## LaY6Sc2 [P-62m]
r²SCAN results
convex hull distance ΔE_hull: 82 meV/atom
cohesion energy: 4.00 eV atom⁻¹
D(E_F): 1.24 per eV per atom
bare electronic specific heat coefficient γ: 26.28 mJ/(mol K²)
density: 4.39 g cm⁻³

## La-Mg-Pt compound La₃MgPt₈ [R3m]
r²SCAN results
convex hull distance ΔE_hull: 28 meV/atom
cohesion energy: 5.98 eV atom⁻¹
D(E_F): 0.43 per eV per atom
bare electronic specific heat coefficient γ: 12.1 mJ/(mol K²)
density: 14.31 g cm⁻³
spin-orbit-corrected formation energy per atom: -1.046 eV atom⁻¹

## Sc5MoN6 [C2/m]
r²SCAN results
convex hull distance ΔE_hull: 4 meV/atom
cohesion energy: 6.45 eV atom⁻¹
D(E_F): 0.12 per eV per atom
bare electronic specific heat coefficient γ: 3.5 mJ/(mol K²)
density: 5.06 g cm⁻³

## Hf-Mn-Ru compound Hf₄MnRu₃ [Pmmm]
r²SCAN results
convex hull distance ΔE_hull: 37 meV/atom
cohesion energy: 6.59 eV atom⁻¹
D(E_F): 0.31 per eV per atom
bare electronic specific heat coefficient γ: 5.92 mJ/(mol K²)
density: 13.46 g cm⁻³
spin-orbit-corrected formation energy per atom: -0.657 eV atom⁻¹

## Ca2PdAlO6 [P21/c]
r²SCAN results
convex hull distance ΔE_hull: 75 meV/atom
cohesion energy: 5.15 eV atom⁻¹
D(E_F): 0.54 per eV per atom
bare electronic specific heat coefficient γ: 12.7 mJ/(mol K²)
density: 4.79 g cm⁻³

## Sr-Pt-Ag compound Sr₂Pt₂Ag [Immm]
r²SCAN results
convex hull distance ΔE_hull: 0.0 meV/atom
cohesion energy: 4.31 eV atom⁻¹
D(E_F): 0.31 per eV per atom
bare electronic specific heat coefficient γ: 3.65 mJ/(mol K²)
density: 9.31 g cm⁻³
spin-orbit-corrected formation energy per atom: -0.713 eV atom⁻¹

## ZrCrAl6 [P4/mmm]
r²SCAN results
convex hull distance ΔE_hull: 29 meV/atom
cohesion energy: 4.18 eV atom⁻¹
D(E_F): 0.33 per eV per atom
bare electronic specific heat coefficient γ: 6.32 mJ/(mol K²)
density: 3.94 g cm⁻³

## calcium copper antimonide CaCu₆Sb₄ [P6̄]
r²SCAN results
convex hull distance ΔE_hull: 120 meV/atom
cohesion energy: 3.33 eV atom⁻¹
D(E_F): 0.38 per eV per atom
bare electronic specific heat coefficient γ: 9.8 mJ/(mol K²)
density: 7.46 g cm⁻³
spin-orbit-corrected formation energy per atom: -0.094 eV atom⁻¹